When Al5N3As2 in R3m is calculated with PET-OMat-S (machine-learned potential), the volume of the unit cell (hexagonal axes) is 431.1 Å³ and the number of atoms in the cell is 30.